Calculated properties

Formula  Symmetry  System  Functional  Remark  Result
AgSc(SeO4)2  C2/m  p-type conduction  HSE06 with spin–orbit coupling  The holes are so heavy that they may hop rather than move in bands, which the calculation assumes  Seebeck coefficient at 900 K and a carrier concentration of 1e+18 cm⁻³ 795 μV/K; Seebeck coefficient at 900 K and a carrier concentration of 1e+19 cm⁻³ 597 μV/K; Seebeck coefficient at 900 K and a carrier concentration of 1e+20 cm⁻³ 398 μV/K; Seebeck coefficient at 900 K and a carrier concentration of 1e+21 cm⁻³ 195 μV/K
Ba2LaCu3O7  P4mm  -  PBEsol  -  density of electronic states g(E) within roughly 0.4 eV on either side of the Fermi level 0.371 states/eV per atom
Ag8Au3  C2/m  -  r2SCAN  -  elastic shear modulus 30.2 GPa; Young modulus 83.3 GPa; Poisson coefficient 0.38; ρ_calc 12.7 g/cm³; bulk modulus B 116 GPa; elastic anisotropy index Aᵁ 1.1
CsY(SeO4)2  P-3m1  O-site vacancy, crystallographic site 2d, x/a = 1/3, y/b = 2/3, z/c = 0.09  r²SCAN with HSE06 band edges  further charges may be stable; The perfect crystal gains by a distortion that a defect or a carrier set off in another calculation, so it is probably unstable at 0 K, and these numbers are for the undistorted form  unpaired electron count at charge +2 0.00; unpaired electron count at charge +1 1; unpaired electron count at charge 0 0.00